First-principles data

We ran r²SCAN on Zr3Pd4Bi2Sb2 [I-42m] and found that its energy above hull (E_hull) is 10 meV/atom, its cohesive energy per atom is 4.63 eV/atom, its volumetric mass density is 8.72 g/cm3 and its SOC-corrected formation energy is -0.681 eV/atom.

When Cs2HgSiCl6 [Fm-3m] is calculated with r2SCAN+rVV10, the energy above hull (E_hull) is 89 meV/atom, the cohesive energy per atom is 3.11 eV/atom, the volumetric mass density is 3.85 g/cm3 and the SOC-corrected formation energy is -1.603 eV/atom.

Experiment gives Y2Ti2O7 (Fd-3m) a density of 5030 kg/m³. When pyrochlore Y2Ti2O7 [Fd-3m] is calculated with r²SCAN, the energy above hull (E_hull) is 9 meV/atom, the cohesive energy per atom is 7.05 eV/atom and the volumetric mass density is 4.98 g/cm3.

We ran r2SCAN+rVV10 on Bi5Al3Cl12 [R-3c] and found that its energy above hull (E_hull) is 16 meV/atom, its cohesive energy per atom is 3.33 eV/atom, its volumetric mass density is 4.33 g/cm3 and its SOC-corrected formation energy is -1.353 eV/atom.